Simulation summary

Formula & Symmetry & Method & Remark & Total spin moment [μB per formula unit] \\
\hline
SnVS3Se & Pm & r²SCAN+rVV10 & another spin order may be lower & 1.00 \\
CoGe & Pnma & r2SCAN meta-GGA & - & 0.00 \\